DFT results

compound, symmetry, method, remark, ΔH_f [eV per atom]
NbFe2Ni, P4/mmm, r2SCAN, -, 0.0
PtNiAl2, P4/mmm, SevenNet-0 (machine-learned potential), doubtful: it relaxed to a cell whose proportions differ from the given one's by over 8%, -0.8
Ta2ReS2Se4, P3m1, vdW-DF-cx, -, -0.7
Sr2InTeO6, P2_1/c, r2SCAN, -, -2.2